Calculated properties

We ran r2SCAN+U on MnTi3Sn2(PO4)6 (space group R3) and found that its shear modulus is 41.1 GPa, its Young's modulus is 96.8 GPa, its Poisson ratio is 0.18, its density is 3.53 g/cm³, its hydrostatic bulk modulus is 48.4 GPa and its universal anisotropy index is 0.32.
We ran G₀W₀@r2SCAN on YCuSi2 (space group Cmcm) (start: r²SCAN) and found that its lifetime of electrons at 2 eV by G0W0 is 13.2 fs, its inelastic mean free path of electrons at 2 eV by G0W0 is 8.1 nm, its lifetime of holes at 2 eV by G0W0 is 15.1 fs, its inelastic mean free path of holes at 2 eV by G0W0 is 8.3 nm and its inelastic mean free path of electrons at 5 eV by G0W0 is 1.4 nm.
We ran r2SCAN on FrInO2 (space group I-42d) and found that its energy of formation is -1.62 eV per atom.
When Sr2Pd3CuGe4 (space group P-4m2) is calculated with r2SCAN, the nearest neighbours (Cu–Ge) is 2.51 Å, the nearest neighbours (Pd–Ge) is 2.51 Å and the nearest neighbours (Sr–Pd) is 3.34 Å.
We ran r2SCAN on BaHfSe3 (space group P-1) and found that its lowest optical phonon at the zone centre (negative if imaginary) is 24.35 cm⁻¹.
We ran r2SCAN on half-Heusler DyNiSb and found that its electron Frohlich coupling is 0.211, its electron polaron binding is 4.9 meV, its hole Frohlich coupling is 0.128, its hole polaron binding is 3.0 meV, its hole polaron mass is 0.34 m_e and its mean longitudinal polar phonon is 23 meV.
When Sc5MgAg6 (space group Immm) is calculated with r2SCAN, the reflectance (450 nm) is 38 %, the reflectance (550 nm) is 41 %, the reflectance (633 nm) is 47 % and the reflectance (650 nm) is 49 %.
We ran r2SCAN on KCaI3 (space group R3c) and found that its net moment is 0.00 μB per atom.
We ran r2SCAN+rVV10 with HSE06 band edges on Tl(0001) on Ta2O5(100) (B-type pentoxide structure) and found that its electron barrier is 0.40 eV.
When Y3Al3Sn2 (space group Cmcm) is calculated with r2SCAN, the mean Bader charge (Y) is 1.46 e, the mean Bader charge (Al) is -0.25 e and the mean Bader charge (Sn) is -1.81 e.
When VZn7 (space group Fm-3m) is calculated with r2SCAN, the calculated band gap is 0.00 eV.
When VRu2Ir (space group Ama2) is calculated with r2SCAN, the elastic constant (C44) is 155 GPa, the elastic constant (C55) is 143 GPa and the elastic constant (C66) is 136 GPa.
We ran r2SCAN on HgCd5O6 (space group C2/m) (at T = 300 K) and found that its frequency below which heat is carried in 100 nm grains (50%) is 62 cm-1 and its frequency below which heat is carried in 100 nm grains (90%) is 253 cm-1.
When VHg (space group Pm-3m) is calculated with SCAN+rVV10 (remark: not the ground state), the energy of formation is 0.27 eV per atom.
We ran HSE06 on the 2p3/2 core orbital of calcium in Ca2CuO3 (space group Immm) and found that its binding energy from the valence band top is 343.32 eV.
When HfPd6Cd (space group P4/mmm) is calculated with PBEsol (remark: without LO-TO splitting), the top optical phonon is 203 cm⁻¹.